Simulation summary

Calculations on PbMgI₄ (#12) with r2SCAN+rVV10 yield an energy above the convex hull of 20 meV/atom, a cohesive energy of 2.75 eV atom⁻¹, a density ρ of 5.28 g cm⁻³ and a formation energy with SOC of -0.904 eV atom⁻¹.

With r²SCAN, we obtain for TiMoRh₆ (#123) (remark: metallic, and in good metals electrons carry most of the heat) a K/G of 1.68, a longitudinal sound velocity of 6.61 km/s, a shear wave velocity of 3.81 km/s, a mean acoustic wave velocity of 4.23 km/s, a Debye temperature θD of 523 K and a κL,min of 1.4 W/mK.

With r²SCAN, we obtain for a neutral Si-site vacancy in Ba₃Si₆O₉N₄ (#143) (site 3d at 0.04 0.79 0.48, Si-rich) a formation energy before geometry optimization of 14.03 eV and a change in net magnetic moment of 2 μB.

With r2SCAN+rVV10, we obtain for C₁₂H₁₆AuNS (#2) an electric field gradient Vzz at N of 0.81 ×10²¹ V/m², a N quadrupolar coupling magnitude of 0.399 MHz, an electric field gradient Vzz at S of 17.9 ×10²¹ V/m² and an asymmetry parameter η of the S EFG tensor of 0.58.